Calculated properties

Task: estimate the r2SCANh result for Rb₄Hf₄Ge₃O₁₆ (P1).
Answer: unit cell volume (Z = 1) 562.1 Å³

Q: What does DFT-PBEsol give for ScTiFe₂Re₂ (Imm2)?
A: The cell volume (Z = 2) is 174.6 Å³.

Q: What does DFT-r2SCAN give for rhombohedral PbZrO₃ (R3c)?
A: The conventional cell volume (hexagonal axes, Z = 6) is 435.9 Å³ and the volume per atom is 14.53 Å³.

Task: estimate the DFT-r2SCAN result for Hg₆Se₅Te (P3m1).
Answer: cell volume 366.6 Å³, number of atoms in the cell 12 and volume per atom 30.55 Å³

Task: estimate the DFT-PBEsol result for Ta4BC (I422).
Answer: conventional cell volume 156.0 Å³ and number of formula units Z 2

Q: What does PET-OMat-S (machine-learned potential) give for gamma-Fe (remark: not the ground state)?
A: The cell volume is 41.33 Å³ and the number of atoms in the cell is 4.

Task: estimate the DFT-PBEsol result for HfTa3Se3O5 (Pmm2).
Answer: unit cell volume 188.1 Å³ and number of atoms in the cell 12

Task: estimate the DFT-r2SCAN result for Ta2O5 (I4/mmm).
Answer: cell volume 264.5 Å³ and number of atoms in the cell 14